La₆Ge₂AsS₃ (C2/m, monoclinic) by r2SCAN+rVV10 -> elastic stiffness C11 155 GPa, elastic stiffness C12 27.6 GPa, elastic stiffness C13 27.6 GPa, elastic stiffness C22 127 GPa, elastic stiffness C23 64.0 GPa, elastic stiffness C33 121 GPa